Computed values

compound & symmetry & theory & result \\
\hline
Mg3ZnSn2O8 & P-3m1 & rigid-ion Morse (force field) & volume of the conventional unit cell 172.2 Å³; number of formula units Z 1; volume per atom 12.30 Å³ \\
Ge4 Ir2 Ni1 & #12 & DFT-r2SCAN & volume of the unit cell 231.8 Å³; number of formula units Z 2 \\
Gd1 N1 O4 & #113 & DFT-HSE06 & unit cell volume 176.5 Å³; number of atoms in the cell 12; volume per atom 14.71 Å³ \\
NbBeB4 & Cmmm & DFT-r2SCAN & volume of the unit cell (24 atoms) 195.1 Å³ \\
Ga5PAs4 & I-4 & DFT-PBE & unit-cell volume 462.4 Å³; number of atoms in the cell 20; volume per atom 23.12 Å³ \\
Ag2 In4 Y1 & #123 & HISS & cell volume V 163.3 Å³; number of formula units Z 1; volume per atom 23.33 Å³ \\
Al2 Te4 Zn1 & #82 & DFT-r2SCAN & volume of the conventional unit cell (14 atoms) 434.8 Å³ \\
Ru2 Ta1 Ti1 & #123 & DFT-r2SCAN & volume of the unit cell (Z = 1) 60.11 Å³ \\
CaPt6Ga12 & R-3m & DFT-r2SCAN & unit-cell volume (hexagonal axes, 57 atoms) 971.9 Å³ \\
Cd3 Na4 O8 Pa1 & #166 & DFT-r2SCAN & unit cell volume (hexagonal axes, Z = 3) 639.4 Å³; volume per atom 13.32 Å³ \\
H1 Li1 & #225 & DFT-PBEsol & unit cell volume (Z = 4) 62.71 Å³ \\
B2 Dy1 Ir3 & #191 & DFT-r2SCAN & volume of the conventional unit cell 79.98 Å³; number of formula units Z 1 \\
Ag47 I1 S24 & #10 & r2SCANh & unit cell volume 1521 Å³; number of formula units Z 1; volume per atom 21.13 Å³ \\
As1 Cu1 Ni1 & #129 & DFT-HSE06 & cell volume V 79.94 Å³; number of formula units Z 2 \\
C2 Si1 Ti4 Zn1 & #187 & vdW-DF2 & cell volume V (Z = 1) 113.9 Å³; volume per atom 14.24 Å³ \\
1T-NbS₂ & - & r2SCAN+D3(BJ) & unit cell volume (3 atoms) 57.61 Å³ \\
ScPt2Zn & I4/mmm & DFT-PBEsol & cell volume V (8 atoms) 122.6 Å³ \\
YRuSi3 & I4mm & DFT-r2SCAN & cell volume 169.5 Å³; number of atoms in the cell 10 \\
In1 S1 & #160 & DFT (LDA) & unit-cell volume (hexagonal axes) 295.7 Å³; number of formula units Z 6; volume per atom 24.65 Å³ \\
B13 Li3 N14 & #6 & r2SCAN+rVV10 & cell volume 262.8 Å³; number of atoms in the cell 30 \\
Hf1 P4 Ru6 & #187 & DFT-r2SCAN & unit cell volume 149.7 Å³; number of formula units Z 1 \\
AsSbSTe2 & R3m & optB88-vdW & conventional cell volume (hexagonal axes) 438.6 Å³; number of atoms in the cell 15 \\
Nb1 O4 Y1 & #13 & PET-OMat-S+D3(BJ) (machine-learned potential) & unit cell volume 148.2 Å³; number of formula units Z 2 \\
Al1 N3 Ti2 & #123 & DFT-r2SCAN & conventional cell volume (Z = 4) 220.1 Å³ \\
Br1 F6 K1 & #166 & DFT-r2SCAN & cell volume V (hexagonal axes, Z = 3) 362.4 Å³ \\
As1 Ga3 P2 & #12 & DFT-PBEsol & unit-cell volume 505.9 Å³; number of atoms in the cell 24 \\
In2Sb2SeSTe4 & Cm & r2SCAN+D3(BJ) & conventional cell volume 600.1 Å³; number of atoms in the cell 20; volume per atom 30.00 Å³ \\
Br1 Ga1 S1 & #12 & HSE06+D3 & cell volume (Z = 4) 331.9 Å³ \\
η-TiNi3 & P63/mmc & DFT-r2SCAN & cell volume 182.1 Å³; number of formula units Z 4 \\
Co5RuGe2Si & Amm2 & r2SCAN+rVV10 & unit-cell volume (Z = 2) 213.0 Å³; volume per atom 11.83 Å³ \\
Ag2 Al1 Sn1 & #123 & SCAN+rVV10 & unit cell volume 74.32 Å³; number of formula units Z 1; volume per atom 18.58 Å³ \\
MnZn12 & Im-3 & DFT-r2SCAN & cell volume 388.1 Å³; number of atoms in the cell 26 \\